First-principles data

Calculations on TiN(001) on ZrO2(101) (tetragonal zirconia structure) with r2SCAN+rVV10 (remark: this method failed a lab check: a work of adhesion's change between two substrates) yield a work of interfacial separation per unit area of 1.49 J/m2, a metal–substrate work of adhesion Wa (not exceeding 2σ_metal) of 1.49 J/m2 and an equilibrium contact angle of 99.3 °. With r2SCAN shifted to the HSE06 gap, we obtain for PbMgHg₂F₈ in P2/m a n (λ = 589 nm, E at 30° to a) of 1.71, a refractive index at 589 nm for light polarized along b of 1.75 and a 589 nm refractive index for polarization 29° off the c-axis of 1.76. Calculations on Hf₂NbGa in P4/mmm with r2SCAN yield a number of electrons in occupied 4p states per Ga atom of 2.4 and a mean energy of the filled gallium 4p states measured from the Fermi level of -2.41 eV. Calculations on amorphous Y₀.₂₉Hf₀.₂₈Al₀.₂₅La₀.₁₈Ox with r2SCAN+rVV10 (remark: a learned potential made the glass) yield a Cahill-Pohl minimum thermal conductivity at room temperature of 0.90 W m-1 K-1, a Cahill-Pohl minimum thermal conductivity at high temperature of 1.0 W m-1 K-1, a longitudinal sound velocity of 5.04 km s⁻¹ and a transverse sound velocity of 2.59 km s⁻¹. Calculations on IrAl₃ in Cmcm with r2SCAN yield a minimum Ir–Al interatomic distance of 2.57 Å. With r2SCAN, we obtain for AlSnS₂ in R3̄m a bare intraband plasma frequency ħω_p of 4.49 eV, a lowest unscreened intraband plasma energy over electric-field directions of 2.98 eV, a position of the lowest plasmon resonance of 17.97 eV, a solar-weighted absorptance of an optically thick sample of 54 % and a width of the hyperbolic region of 0.40 eV. Calculations on SrRhF6 in P-1 with r2SCAN yield a rhodium site moment of 0.58 μB. Calculations on Sc₂CoSi₂ in C2/m with r2SCAN yield an elastic shear modulus of 84.2 GPa, a Young modulus of 205 GPa, a Poisson's coefficient ν of 0.22, a crystallographic density Dx of 4.24 g/cm³, an inverse volume compressibility of 121 GPa and a universal anisotropy index A^U of 0.07. Calculations on Mg₂FeWO₆ in P2₁/c with r2SCAN+U yield an average Mg Bader charge of 1.77 e, an average Fe Bader charge of 1.50 e, an average W Bader charge of 3.22 e and an average O Bader charge of -1.38 e. With r2SCAN shifted to the HSE06 gap, we obtain for Sr₂ZnMnO₂S₂ in P3m1 a refractive index perpendicular to the c axis at 589 nm of 2.18 and a refractive index for 589 nm light polarised parallel to the c-axis of 2.03. With HSE06, we obtain for La₂GaAlO₆ in P2₁/c (temperature: 300) a BTE-calculated κ_latt in the direction of easiest heat flow at room temperature (DFT-HSE06) of 5.10 W m-1 K-1, a directionally averaged lattice thermal conductivity κL of the isotopically pure crystal at room temperature from the HSE06 phonon BTE of 4.48 W m-1 K-1, a proportion of heat-carrying phonon scattering due to 4-phonon interactions at room temperature (Peierls-Boltzmann equation, HSE06 hybrid functional) of 11.5 %, a phonon mean free path at which the normalized cumulative κL reaches 0.5 (BTE with HSE06, T = 300 K) of 13.2 nm, a lattice thermal conductivity along the a axis at room temperature from the Boltzmann transport equation with HSE06 of 4.74 W m-1 K-1 and a bb component of the lattice thermal conductivity tensor at room temperature (BTE with HSE06 force constants) of 3.86 W m-1 K-1. With r2SCAN+SOC, we obtain for a K_La center (next to 1 Ca, 3 La and 12 Pt) in CaLa₃Pt₈ in Cm (on 1 of 9 sublattice sites) a ΔE_sub of 2.2 eV. With r2SCAN, we obtain for amorphous Si₀.₆₁Al₀.₂₂Y₀.₁₇Ox (remark: a learned potential made the glass) an energy of formation (E_form) of -3.101 eV atom⁻¹. Calculations on BaYCuSe3 in Cmcm (-3% biaxial strain in the (001) plane, other dimensions held) with r2SCAN yield a lowest optical phonon frequency at Γ (imaginary shown as negative) of 52.51 cm^-1, an orientationally averaged electronic relative permittivity εr,∞ of 6.971 and a static refractive index n(0) averaged over directions of 2.640. With PET-OMat-S (machine-learned potential), we obtain for CaCoRuGe₂ in I4̄m2 a lowest optical phonon frequency at Γ (imaginary shown as negative) of 131.2 cm^-1. With r2SCAN+U, we obtain for LiNiScF₆ in P4₂nm a Nv at room temperature of 1.8e+21 cm^-3, a splitting between the top valence band and the next same-spin band of 0.00 eV and an energy distance to the opposite-spin VBM of 0.20 eV. Calculations on CsUTiTe₅ in Pmma (+2.4% equibiaxial strain in (001)) with PBEsol yield a mean atomic volume of 33 A^3/atom. Calculations on K₂MgBr₆ in C2/m with r2SCAN+rVV10 yield a number of electrons in occupied 3p states per K atom of 6.0, a mean energy of the filled potassium 3p states measured from the Fermi level of -12.66 eV, a number of electrons in occupied 4p states per Br atom of 5.5 and a mean energy of the filled bromine 4p states measured from the Fermi level of -2.17 eV. Calculations on the (001) surface of Ge₄SeS₃ in Pm (S termination above Ge, Ge, S and S, from the bulk band edges) with r2SCAN+rVV10 yield a conduction band minimum below the vacuum level of 4.3 eV. Calculations on a random alloy of InAs0.244Sb0.756 in F-43m with r2SCAN+rVV10 yield a mean atomic volume of 33 A^3/atom. Calculations on SrAlGaB₂O₇ in R3 (+1.5% equibiaxial strain in (0001)) with HSE06 yield a lattice constant a of 4.993 Å, a c of 24.28 Å, a crystallographic density Dx of 3.022 g/cm³, an avg. NN distance rNN of 1.553 Å, a smallest first-neighbour distance of boron of 1.373 Å and a distance from B to its farthest first-shell neighbor of 1.375 Å. With HSE06+SOC, we obtain for negative charge carriers (e⁻) in β-tellurium trioxide a highest power factor normalised by the relaxation time at room temperature of 3.0 ×10¹⁰ W/(m K² s), a highest power factor normalised by the relaxation time at 600 K of 8.2 ×10¹⁰ W/(m K² s) and a highest power factor normalised by the relaxation time at 900 K of 15 ×10¹⁰ W/(m K² s). Calculations on C₁₀H₁₈CuN₄O₁₄P₄ in P1̄ with r2SCAN+rVV10 yield an EFG tensor eigenvalue Vzz for Cu of -8.23 ×10²¹ V/m², a η of the EFG at Cu of 0.05, a Cu quadrupolar coupling constant CQ (absolute value) of 43.8 MHz and a highest ν_NQR(Cu) of 21.9 MHz. With r2SCAN, we obtain for Rh₂InAs in P2₁/c an average Rh Bader charge of -0.38 e, an average In Bader charge of 0.64 e and an average As Bader charge of 0.12 e.